When PbHfF<sub>6</sub> [Cmme, #67] is calculated with r²SCAN, the optical dielectric constant is 2.84, the lowest optical phonon frequency is -29 cm-1, the frequency of the highest optical mode at the Γ point (LO–TO splitting included) is 568 cm-1, the maximum principal refractive index n<sub>max</sub> is 1.69 and the maximum principal-axis Born charge Z* for Hf is 5.19 e. We ran optB86b-vdW on NCl<sub>3</sub> [P6<sub>3</sub>, #173] and found that its mean atomic volume is 23.1 Å3/atom. We ran r²SCAN on La<sub>2</sub>Ir<sub>2</sub>In [P4/mbm, #127] and found that its D<sub>calc</sub> is 10.84 g/cc, its E<sub>coh</sub> is 5.61 eV atom⁻¹ and its total density of states (TDOS) at E<sub>F</sub> is 0.45 per eV per atom. We ran PBEsol+DMFT at 600 K with a fixed double counting on Co<sub>4</sub>Te<sub>3</sub>Se [Pmm2, #25] (double counting: fixed, kelvin: 600) and found that its magnetic-ion contribution to the states at the poorer edge of the DMFT gap (0 if there is no gap or a wide band sets it) is 0.0 %.